Simulation summary

Crystal	Symmetry	Case	Functional	Remark	Result
γ-Sn3N4	-	S_N center	r2SCAN with HSE06 band edges	further charges may be stable	(+/0) donor level below the conduction band 0.01 eV
brannerite-type MgV2O6	-	Vac_Mg center	hybrid DFT (HSE06)	-	(3+/2+) triple donor level below the conduction band 3.23 eV; (2+/+) double donor level above the valence band 1.75 eV; (2+/+) double donor level below the conduction band 2.41 eV
Bi3SbTe6	R-3m, No. 166	I_Te center, Wyck. 3a, frac. coords. 0 0 0	hybrid DFT (HSE06)	further charges may be stable	(+/0) donor level below the conduction band 0.00 eV
Ag2MgGeO4	I-4, No. 82	Sr_Ag center, 2c lattice site at (0, 0.5, 0.25) in reduced coordinates	r2SCAN with HSE06 band edges	further charges may be stable	(+/0) donor level below the conduction band 0.05 eV
tetragonal BaTiO3	P4mm	Hf on Ba's site	r2SCAN with HSE06 band edges	further charges may be stable; By its imaginary polar vibration the perfect crystal would distort at 0 K, and these numbers are for the undistorted form	(2+/+) double donor level below the conduction band 0.00 eV; (+/0) donor level below the conduction band 0.00 eV
BaMgO2	Cmcm, No. 63	Cr_Mg center	r2SCAN with HSE06 band edges	-	(4+/3+) transition level below the conduction band 4.54 eV; (3+/2+) triple donor level above the valence band 0.77 eV; (3+/2+) triple donor level below the conduction band 3.91 eV; (2+/+) double donor level above the valence band 2.63 eV; (2+/+) double donor level below the conduction band 2.05 eV
Pb6B10O21	P-1	interstitial B	hybrid DFT (HSE06)	further charges may be stable	(3+/+) transition level below the conduction band 1.70 eV; (+/0) donor level below the conduction band 1.08 eV
Ti3O3N2	Cm, No. 8	Mn_Ti center, Wyck. 2a, frac. coords. 0.73 0 0.89	r2SCAN with HSE06 band edges	further charges may be stable	(3+/+) transition level below the conduction band 2.30 eV; (+/0) donor level above the valence band 1.15 eV; (+/0) donor level below the conduction band 1.83 eV; (0/-) acceptor level above the valence band 2.23 eV; (0/-) acceptor level below the conduction band 0.75 eV